Computed values

- AgCuGa$_{2}$Te$_{2}$S$_{2}$ [C2, monoclinic], temperature: 300: DFT-HSE06 lattice thermal conductivity along c at 300 K by the Boltzmann equation in HSE06 1.39 W/(m K)
- OsSiS [Pmn2$_{1}$, orthorhombic], temperature: 300: DFT-HSE06 lattice thermal conductivity along c at 300 K by the Boltzmann equation in HSE06 34.28 W/(m K)